1. substitutional Y on the Ti site at the Ti(0001)/4H-SiC(0001) interface, 3.05×10¹⁴ per cm²: r2SCAN meta-GGA (remark: the cell has a built-in field; an idealized interface; this method failed its lab check on Si and Ge) electron Schottky barrier height 0.99 eV, φB,p 1.61 eV
2. ThRh3 (100) [Pm-3m] deposited on Ge (100) [Fd-3m]: r²SCAN+rVV10 with HSE06 band edges (remark: this method failed a lab check: a barrier's change between two metals on one substrate) n-type Schottky barrier height 0.53 eV, p-type Schottky barrier height 0.14 eV